{"formula": "monoclinic zirconia", "case": "tantalum incorporated on the zirconium sublattice (Ta_Zr)", "xc": "r2SCAN with HSE06 band edges", "remark": "further charges may be stable", "reorganization energy for hole capture by the q = 0 defect [eV]": 0.72, "average phonon energy ⟨ħω⟩ for hole trapping at a defect of charge 0 [meV]": 80, "lower-bound estimate of the Huang–Rhys parameter S for hole trapping in charge state 0": 9.0, "classical activation barrier to radiationless hole capture at a centre of charge 0 [eV]": 4.46, "Eem (radiative h⁺ capture, initial charge 0) [eV]": 3.59, "emission bandwidth at 300 K for hole capture by a center of charge 0 [eV]": 0.59}